{"compound": "Dy9F11H4O15Pr6", "space_group": "Amm2", "method": "r2SCAN", "remark": "4f moments left out", "total spin moment [μB per formula unit]": 0.00}
{"compound": "As2GeSi", "space_group": "Cm", "method": "r2SCAN", "magnetic moment [μB per formula unit]": 0.00}
{"compound": "Br4InLi2Rb", "space_group": "Amm2", "method": "r2SCAN+rVV10", "net magnetic moment [μB per formula unit]": 0.00}
{"compound": "BKNa2O3", "space_group": "Pmmn", "method": "r2SCAN", "net magnetic moment [μB per formula unit]": 0.00}